Calculated properties

According to r²SCAN, V3CrRh6 (P21/m) has a NN V–Rh separation of 2.59 Å, a NN Cr–Rh separation of 2.62 Å and a minimum Rh–Rh interatomic distance of 2.63 Å.
At the r²SCAN level, 3R-LiTiS2 shows a NN Ti–S separation of 2.48 Å and a NN Li–S separation of 2.59 Å.
At the r²SCAN level, TiVN2 (P4/mmm) shows a NN Ti–N separation of 2.10 Å and a NN V–N separation of 2.10 Å.
According to r2SCAN+U, NaNpF4 (I41/amd) has a NN Np–F separation of 2.40 Å and a NN Na–F separation of 2.46 Å.
According to r²SCAN, LaZrFe10 (Pmmm) has a minimum Fe–Fe interatomic distance of 2.45 Å, a NN Zr–Fe separation of 2.86 Å and a NN La–Fe separation of 2.95 Å.
According to r²SCAN, MgTaRh2 (P4/mmm) has a NN Ta–Rh separation of 2.68 Å and a NN Mg–Rh separation of 2.77 Å.
According to r²SCAN, CuAu4Ge (C2/m) has a NN Cu–Au separation of 2.67 Å and a NN Au–Ge separation of 2.70 Å.
According to r2SCAN+rVV10, Fr2Sb3 (Fmmm) has a minimum Sb–Sb interatomic distance of 2.77 Å and a NN Fr–Sb separation of 4.06 Å.
According to r²SCAN, IrPdGa2 (P4/mmm) has a NN Ir–Ga separation of 2.62 Å and a NN Pd–Ga separation of 2.70 Å.
According to r2SCAN+rVV10, C6H4Cl4GaNSTe (P-1) has a NN H–C separation of 1.08 Å, a NN N–C separation of 1.33 Å, a minimum C–C interatomic distance of 1.36 Å, a NN C–S separation of 1.70 Å, a NN N–Te separation of 1.96 Å and a NN Ga–Cl separation of 2.18 Å.
According to r2SCAN+U, CsAcMo2O7 (P4/mmm) has a NN Mo–O separation of 1.73 Å, a NN Ac–O separation of 2.70 Å and a NN Cs–O separation of 3.19 Å.
According to r2SCAN+U, In2Cr2F7 (Cmmm) has a NN Cr–F separation of 2.06 Å and a NN In–F separation of 2.22 Å.
According to r2SCAN+rVV10, CsTl(SeH)2 (I4/m) has a NN H–Se separation of 1.48 Å, a NN Tl–Se separation of 3.27 Å and a NN Cs–Se separation of 3.61 Å.
According to r2SCAN+rVV10, AcPtI (P-3m1) has a minimum Pt–Pt interatomic distance of 2.71 Å, a NN Pt–Ac separation of 3.08 Å and a NN Ac–I separation of 3.43 Å.
According to r²SCAN, ScRh6P4 (P-6) has a NN Rh–P separation of 2.23 Å and a NN Sc–P separation of 2.87 Å.
At the r²SCAN level, CaLaGa3O7 (P21) shows a NN Ga–O separation of 1.80 Å, a NN Ca–O separation of 2.35 Å and a NN La–O separation of 2.41 Å.